DFT results

Q: What does HSE06 give for Ge (P43212)?
A: The conventional cell volume (12 atoms) is 248.8 Å³.